First-principles data

r2SCAN predicts that SrIrGe (P6₃/mmc) has a mean Bader effective charge Q_B of Sr of 1.41 e, a mean Bader effective charge Q_B of Ir of -1.36 e and a mean Bader effective charge Q_B of Ge of -0.05 e.
r2SCAN predicts that MgMoSn₄ (I4/mcm) has a (ρλ)_max (worst transport axis) of 26.0 ×10⁻¹⁶ Ω m².
r2SCAN gives La₃Mg₄Pd₄ (Immm) an occupation n_5d per La atom of 2.3, a centroid of the occupied La 5d PDOS (E_F = 0) of -2.11 eV, an occupation n_4f per La atom of 0.2, a centroid of the occupied La 4f PDOS (E_F = 0) of -1.85 eV, an occupation n_4d per Pd atom of 9.4 and a centroid of the occupied Pd 4d PDOS (E_F = 0) of -3.29 eV.
r2SCAN predicts that Ca2YGa8 (Immm) has an ε″ (interband, 0.5 eV) of 27, an ε″ (interband, 0.75 eV) of 23, an ε″ (interband, 1 eV) of 22, an ε″ (interband, 1.25 eV) of 26, an ε″ (interband, 1.5 eV) of 19 and an ε″ (interband, 2 eV) of 24.